Calculated properties

According to PBEsol, the (1 0 0) face of EuGa$_2$Al$_2$ in I4/mmm, no. 139 (4.2 Å film) has a surface energy of 1.11 J/m².